| Formula | Symmetry | System | Theory | WF [eV] |
|---|---|---|---|---|
| (100)-oriented FeNb<sub>4</sub>P surface | No. 124 | spin-unpolarized | GGA-PBEsol | 4.20 |